First-principles data

With r²SCAN, we obtain for triclinic BiYCaSrO6 (P-1, #2) a r2SCAN gap without the coupling of 2.75 eV.
With r²SCAN, we obtain for rhombohedral gadolinium oxyfluoride (for T = 600 K) a frequency below which heat is carried (50%) of 69 cm-1 and a frequency below which heat is carried (90%) of 201 cm-1.
Calculations on monoclinic Cs-Rb-Cu-Sn compound CsRb3Cu2Sn2 (Pm, #6) with r²SCAN yield a formation energy of -0.05 eV/atom.
With PBEsol, we obtain for orthorhombic nickel selenite (Pnma, #62) (remark: not the ground state; doubtful) a mean electron effective mass of 1.85 m_e.